1. NaCaAt<sub>3</sub> [P6<sub>3</sub>/mmc]: r²SCAN wavenumber of the lowest-lying optical phonon at the Brillouin zone centre (negative if imaginary) -78.11 cm⁻¹, direction-averaged optical dielectric constant 3.572, n<sub>∞</sub> (orientational average) 1.890, birefringence (n<sub>e</sub> − n<sub>o</sub>) -0.010